DFT results

Within PBE, Cu3Au-type Ni<sub>3</sub>Sn is found to have a D<sub>calc</sub> of 9.40 g cm⁻³, an energy above the convex hull of competing phases of -18 meV per atom, an energy of cohesion of 4.54 eV atom⁻¹ and a DOS(E<sub>F</sub>) of 0.53 per eV per atom. pyrite-type RhS<sub>2</sub> was studied in r²SCAN, where its D<sub>calc</sub> equals 5.87 g cm⁻³, its energy above the convex hull of competing phases equals 91 meV per atom, its energy of cohesion equals 4.26 eV atom⁻¹ and its DOS(E<sub>F</sub>) equals 0.55 per eV per atom.